{"compound": "GeS2", "space_group": "I-42d", "system": "holes", "method": "HSE06 + SOC", "thermopower at 600 K for a doping level of 1e+18 cm⁻³ [uV/K]": 744, "thermopower at 600 K for a doping level of 1e+19 cm⁻³ [uV/K]": 547, "thermopower at 600 K for a doping level of 1e+20 cm⁻³ [uV/K]": 357, "thermopower at 600 K for a doping level of 1e+21 cm⁻³ [uV/K]": 190}
{"compound": "tetragonal GaAs", "space_group": "No. 136", "system": "conduction-band electrons", "method": "HSE06 + SOC", "thermopower at 600 K for a doping level of 1e+18 cm⁻³ [uV/K]": -465, "thermopower at 600 K for a doping level of 1e+19 cm⁻³ [uV/K]": -272, "thermopower at 600 K for a doping level of 1e+20 cm⁻³ [uV/K]": -115}
{"compound": "TeO3", "space_group": "Pnna", "system": "holes", "method": "r2SCAN + SOC", "thermopower at 600 K for a doping level of 1e+18 cm⁻³ [uV/K]": 754, "thermopower at 600 K for a doping level of 1e+19 cm⁻³ [uV/K]": 556, "thermopower at 600 K for a doping level of 1e+20 cm⁻³ [uV/K]": 359, "thermopower at 600 K for a doping level of 1e+21 cm⁻³ [uV/K]": 174}
{"compound": "rhombohedral Zn2P2Se6", "space_group": "No. 148", "system": "hole carriers", "method": "HSE06 + SOC", "thermopower at 600 K for a doping level of 1e+18 cm⁻³ [uV/K]": 662, "thermopower at 600 K for a doping level of 1e+19 cm⁻³ [uV/K]": 464, "thermopower at 600 K for a doping level of 1e+20 cm⁻³ [uV/K]": 267, "thermopower at 600 K for a doping level of 1e+21 cm⁻³ [uV/K]": 91}
{"compound": "orthorhombic Ba2MgBi2", "space_group": "No. 36", "system": "hole carriers", "method": "HSE06 + SOC", "thermopower at 600 K for a doping level of 1e+18 cm⁻³ [uV/K]": 469, "thermopower at 600 K for a doping level of 1e+19 cm⁻³ [uV/K]": 322, "thermopower at 600 K for a doping level of 1e+20 cm⁻³ [uV/K]": 156, "thermopower at 600 K for a doping level of 1e+21 cm⁻³ [uV/K]": 32}
{"compound": "monoclinic SrTiGeO5", "space_group": "No. 14", "system": "hole carriers", "method": "HSE06 + SOC", "thermopower at 600 K for a doping level of 1e+18 cm⁻³ [uV/K]": 803, "thermopower at 600 K for a doping level of 1e+19 cm⁻³ [uV/K]": 604, "thermopower at 600 K for a doping level of 1e+20 cm⁻³ [uV/K]": 406, "thermopower at 600 K for a doping level of 1e+21 cm⁻³ [uV/K]": 209}
{"compound": "rock-salt LaAs", "space_group": "Fm-3m", "system": "electrons", "method": "r2SCAN + SOC", "remark": "The undoped crystal's own electrons and holes change the coefficient by 10 μV/K or more up to 10¹⁹ per cm³ at 300 K, up to 10²⁰ at 600 K and up to 10²⁰ at 900 K, and the second set's often at heavier doping and lower temperature too. Those values hang on the overlap, and on giving electrons and holes the same relaxation time. r2SCAN can close a real gap. HSE06 gives these bands no gap", "thermopower at 600 K for a doping level of 1e+18 cm⁻³ [uV/K]": -60, "thermopower at 600 K for a doping level of 1e+19 cm⁻³ [uV/K]": -73, "thermopower at 600 K for a doping level of 1e+20 cm⁻³ [uV/K]": -110, "thermopower at 600 K for a doping level of 1e+21 cm⁻³ [uV/K]": -44}
{"compound": "monoclinic Zn2MoO4(TeO3)", "space_group": "No. 4", "system": "conduction-band electrons", "method": "HSE06 + SOC", "thermopower at 600 K for a doping level of 1e+18 cm⁻³ [uV/K]": -739, "thermopower at 600 K for a doping level of 1e+19 cm⁻³ [uV/K]": -541, "thermopower at 600 K for a doping level of 1e+20 cm⁻³ [uV/K]": -345, "thermopower at 600 K for a doping level of 1e+21 cm⁻³ [uV/K]": -166}
{"compound": "tetragonal Sr5Bi2OS", "space_group": "No. 123", "system": "hole carriers", "method": "r2SCAN + SOC", "remark": "The undoped crystal's own electrons and holes change the coefficient by 10 μV/K or more up to 10¹⁸ per cm³ at 900 K, and the second set's often at heavier doping and lower temperature too. Those values hang on the gap, and on giving electrons and holes the same relaxation time. r2SCAN usually makes a gap too narrow", "thermopower at 600 K for a doping level of 1e+18 cm⁻³ [uV/K]": 424, "thermopower at 600 K for a doping level of 1e+19 cm⁻³ [uV/K]": 232, "thermopower at 600 K for a doping level of 1e+20 cm⁻³ [uV/K]": 72}
{"compound": "CaSeO4", "space_group": "Cmce", "system": "holes", "method": "HSE06 + SOC", "thermopower at 600 K for a doping level of 1e+18 cm⁻³ [uV/K]": 793, "thermopower at 600 K for a doping level of 1e+19 cm⁻³ [uV/K]": 594, "thermopower at 600 K for a doping level of 1e+20 cm⁻³ [uV/K]": 397, "thermopower at 600 K for a doping level of 1e+21 cm⁻³ [uV/K]": 205}
{"compound": "tetragonal In2Te2S", "space_group": "No. 109", "system": "hole carriers", "method": "HSE06 + SOC", "thermopower at 600 K for a doping level of 1e+18 cm⁻³ [uV/K]": 620, "thermopower at 600 K for a doping level of 1e+19 cm⁻³ [uV/K]": 425, "thermopower at 600 K for a doping level of 1e+20 cm⁻³ [uV/K]": 248, "thermopower at 600 K for a doping level of 1e+21 cm⁻³ [uV/K]": 99}
{"compound": "rhombohedral RbZn2(BO3)Cl2", "space_group": "No. 155", "system": "conduction-band electrons", "method": "r2SCAN + SOC", "thermopower at 600 K for a doping level of 1e+18 cm⁻³ [uV/K]": -493, "thermopower at 600 K for a doping level of 1e+19 cm⁻³ [uV/K]": -298, "thermopower at 600 K for a doping level of 1e+20 cm⁻³ [uV/K]": -124}
{"compound": "trigonal Tl2TiF6", "space_group": "No. 164", "system": "hole carriers", "method": "HSE06 + SOC", "thermopower at 600 K for a doping level of 1e+18 cm⁻³ [uV/K]": 782, "thermopower at 600 K for a doping level of 1e+19 cm⁻³ [uV/K]": 583, "thermopower at 600 K for a doping level of 1e+20 cm⁻³ [uV/K]": 387, "thermopower at 600 K for a doping level of 1e+21 cm⁻³ [uV/K]": 202}
{"compound": "orthorhombic LiBr·H2O", "space_group": "No. 63", "system": "hole carriers", "method": "r2SCAN + SOC", "thermopower at 600 K for a doping level of 1e+18 cm⁻³ [uV/K]": 803, "thermopower at 600 K for a doping level of 1e+19 cm⁻³ [uV/K]": 605, "thermopower at 600 K for a doping level of 1e+20 cm⁻³ [uV/K]": 408, "thermopower at 600 K for a doping level of 1e+21 cm⁻³ [uV/K]": 217}
{"compound": "trigonal CaMg2SbAs", "space_group": "No. 156", "system": "conduction-band electrons", "method": "HSE06 + SOC", "thermopower at 600 K for a doping level of 1e+18 cm⁻³ [uV/K]": -624, "thermopower at 600 K for a doping level of 1e+19 cm⁻³ [uV/K]": -427, "thermopower at 600 K for a doping level of 1e+20 cm⁻³ [uV/K]": -234, "thermopower at 600 K for a doping level of 1e+21 cm⁻³ [uV/K]": -75}
{"compound": "monoclinic LaAg(CO3)2", "space_group": "No. 15", "system": "conduction-band electrons", "method": "HSE06 + SOC", "thermopower at 600 K for a doping level of 1e+18 cm⁻³ [uV/K]": -561, "thermopower at 600 K for a doping level of 1e+19 cm⁻³ [uV/K]": -364, "thermopower at 600 K for a doping level of 1e+20 cm⁻³ [uV/K]": -178, "thermopower at 600 K for a doping level of 1e+21 cm⁻³ [uV/K]": -52}
{"compound": "Sr(OH)2·H2O", "space_group": "Pmc21", "system": "holes", "method": "HSE06 + SOC", "thermopower at 600 K for a doping level of 1e+18 cm⁻³ [uV/K]": 779, "thermopower at 600 K for a doping level of 1e+19 cm⁻³ [uV/K]": 580, "thermopower at 600 K for a doping level of 1e+20 cm⁻³ [uV/K]": 383, "thermopower at 600 K for a doping level of 1e+21 cm⁻³ [uV/K]": 194}
{"compound": "Heusler Fe2VAl", "system": "conduction-band electrons", "method": "r2SCAN + SOC", "remark": "The undoped crystal's own electrons and holes change the coefficient by 10 μV/K or more up to 10¹⁹ per cm³ at 300 K, up to 10²⁰ at 600 K and up to 10²⁰ at 900 K, and the second set's often at heavier doping and lower temperature too. Those values hang on the gap, and on giving electrons and holes the same relaxation time", "thermopower at 600 K for a doping level of 1e+18 cm⁻³ [uV/K]": -93, "thermopower at 600 K for a doping level of 1e+19 cm⁻³ [uV/K]": -130, "thermopower at 600 K for a doping level of 1e+20 cm⁻³ [uV/K]": -174, "thermopower at 600 K for a doping level of 1e+21 cm⁻³ [uV/K]": -65}
{"compound": "monoclinic Sr3W2O9", "space_group": "No. 15", "system": "conduction-band electrons", "method": "r2SCAN + SOC", "thermopower at 600 K for a doping level of 1e+18 cm⁻³ [uV/K]": -643, "thermopower at 600 K for a doping level of 1e+19 cm⁻³ [uV/K]": -445, "thermopower at 600 K for a doping level of 1e+20 cm⁻³ [uV/K]": -256, "thermopower at 600 K for a doping level of 1e+21 cm⁻³ [uV/K]": -115}
{"compound": "monoclinic CaLa2PtO6", "space_group": "No. 14", "system": "conduction-band electrons", "method": "r2SCAN + SOC", "thermopower at 600 K for a doping level of 1e+18 cm⁻³ [uV/K]": -796, "thermopower at 600 K for a doping level of 1e+19 cm⁻³ [uV/K]": -597, "thermopower at 600 K for a doping level of 1e+20 cm⁻³ [uV/K]": -399, "thermopower at 600 K for a doping level of 1e+21 cm⁻³ [uV/K]": -205}
{"compound": "Cs2UO2Br4", "space_group": "P21/c", "system": "electrons", "method": "HSE06 + SOC", "remark": "The electrons are so heavy that they may hop rather than move in bands, which the calculation assumes", "thermopower at 600 K for a doping level of 1e+18 cm⁻³ [uV/K]": -763, "thermopower at 600 K for a doping level of 1e+19 cm⁻³ [uV/K]": -564, "thermopower at 600 K for a doping level of 1e+20 cm⁻³ [uV/K]": -365, "thermopower at 600 K for a doping level of 1e+21 cm⁻³ [uV/K]": -156}
{"compound": "trigonal Na2(NH3)2B12H12", "space_group": "No. 164", "system": "conduction-band electrons", "method": "HSE06 + SOC", "thermopower at 600 K for a doping level of 1e+18 cm⁻³ [uV/K]": -491, "thermopower at 600 K for a doping level of 1e+19 cm⁻³ [uV/K]": -295, "thermopower at 600 K for a doping level of 1e+20 cm⁻³ [uV/K]": -122}
{"compound": "tetragonal ordered GeTe0.8Se0.2", "space_group": "No. 139", "system": "conduction-band electrons", "method": "r2SCAN + SOC", "remark": "The undoped crystal's own electrons and holes change the coefficient by 10 μV/K or more up to 10¹⁹ per cm³ at 300 K, up to 10²⁰ at 600 K and up to 10²⁰ at 900 K, and the second set's often at heavier doping and lower temperature too. Those values, of which some even have their sign reversed, hang on the gap, and on giving electrons and holes the same relaxation time. r2SCAN usually makes a gap too narrow. HSE06 gives these bands a gap of 0.25 eV", "thermopower at 600 K for a doping level of 1e+18 cm⁻³ [uV/K]": 95, "thermopower at 600 K for a doping level of 1e+20 cm⁻³ [uV/K]": -183, "thermopower at 600 K for a doping level of 1e+21 cm⁻³ [uV/K]": -104}
{"compound": "InAlO3", "space_group": "R-3", "system": "holes", "method": "HSE06 + SOC", "thermopower at 600 K for a doping level of 1e+18 cm⁻³ [uV/K]": 839, "thermopower at 600 K for a doping level of 1e+19 cm⁻³ [uV/K]": 641, "thermopower at 600 K for a doping level of 1e+20 cm⁻³ [uV/K]": 443, "thermopower at 600 K for a doping level of 1e+21 cm⁻³ [uV/K]": 250}
{"compound": "triclinic Li2Sr6Cr2ON8", "space_group": "No. 2", "system": "hole carriers", "method": "r2SCAN + SOC", "thermopower at 600 K for a doping level of 1e+18 cm⁻³ [uV/K]": 770, "thermopower at 600 K for a doping level of 1e+19 cm⁻³ [uV/K]": 572, "thermopower at 600 K for a doping level of 1e+20 cm⁻³ [uV/K]": 374, "thermopower at 600 K for a doping level of 1e+21 cm⁻³ [uV/K]": 177}
{"compound": "Bi3SbO7", "space_group": "P-1", "system": "holes", "method": "r2SCAN + SOC", "thermopower at 600 K for a doping level of 1e+18 cm⁻³ [uV/K]": 748, "thermopower at 600 K for a doping level of 1e+19 cm⁻³ [uV/K]": 550, "thermopower at 600 K for a doping level of 1e+20 cm⁻³ [uV/K]": 351, "thermopower at 600 K for a doping level of 1e+21 cm⁻³ [uV/K]": 154}
{"compound": "orthorhombic BaMo2O5(SeO3)2", "space_group": "No. 36", "system": "hole carriers", "method": "r2SCAN + SOC", "remark": "The holes are so heavy that they may hop rather than move in bands, which the calculation assumes", "thermopower at 600 K for a doping level of 1e+18 cm⁻³ [uV/K]": 778, "thermopower at 600 K for a doping level of 1e+19 cm⁻³ [uV/K]": 580, "thermopower at 600 K for a doping level of 1e+20 cm⁻³ [uV/K]": 382, "thermopower at 600 K for a doping level of 1e+21 cm⁻³ [uV/K]": 186}
{"compound": "orthorhombic ordered Ba1.5Sr0.5Si", "space_group": "No. 26", "system": "conduction-band electrons", "method": "HSE06 + SOC", "thermopower at 600 K for a doping level of 1e+18 cm⁻³ [uV/K]": -495, "thermopower at 600 K for a doping level of 1e+19 cm⁻³ [uV/K]": -321, "thermopower at 600 K for a doping level of 1e+20 cm⁻³ [uV/K]": -150, "thermopower at 600 K for a doping level of 1e+21 cm⁻³ [uV/K]": -69}
{"compound": "Nb2Ru3Si2", "space_group": "R3m", "system": "electrons", "method": "r2SCAN + SOC", "remark": "The undoped crystal's own electrons and holes change the coefficient by 10 μV/K or more up to 10¹⁸ per cm³ at 300 K, up to 10¹⁹ at 600 K and up to 10²⁰ at 900 K, and the second set's often at heavier doping and lower temperature too. Those values hang on the gap, and on giving electrons and holes the same relaxation time. HSE06 gives these bands a gap of 0.65 eV", "thermopower at 600 K for a doping level of 1e+18 cm⁻³ [uV/K]": -123, "thermopower at 600 K for a doping level of 1e+19 cm⁻³ [uV/K]": -205, "thermopower at 600 K for a doping level of 1e+20 cm⁻³ [uV/K]": -151, "thermopower at 600 K for a doping level of 1e+21 cm⁻³ [uV/K]": -43}
{"compound": "hexagonal perovskite Ba5Nb4O15", "system": "conduction-band electrons", "method": "r2SCAN + SOC", "thermopower at 600 K for a doping level of 1e+18 cm⁻³ [uV/K]": -721, "thermopower at 600 K for a doping level of 1e+19 cm⁻³ [uV/K]": -524, "thermopower at 600 K for a doping level of 1e+20 cm⁻³ [uV/K]": -332, "thermopower at 600 K for a doping level of 1e+21 cm⁻³ [uV/K]": -166}
{"compound": "Bi4Te3S3", "space_group": "R3m", "system": "electrons", "method": "HSE06 + SOC", "thermopower at 600 K for a doping level of 1e+20 cm⁻³ [uV/K]": -77}
{"compound": "marcasite FeS2", "space_group": "Pnnm", "system": "holes", "method": "r2SCAN + SOC", "remark": "The undoped crystal's own electrons and holes change the coefficient by 10 μV/K or more up to 10¹⁸ per cm³ at 900 K, and the second set's often at heavier doping and lower temperature too. Those values hang on the gap, and on giving electrons and holes the same relaxation time. r2SCAN usually makes a gap too narrow. HSE06 gives these bands a gap of 2.23 eV", "thermopower at 600 K for a doping level of 1e+18 cm⁻³ [uV/K]": 776, "thermopower at 600 K for a doping level of 1e+19 cm⁻³ [uV/K]": 578, "thermopower at 600 K for a doping level of 1e+20 cm⁻³ [uV/K]": 384, "thermopower at 600 K for a doping level of 1e+21 cm⁻³ [uV/K]": 216}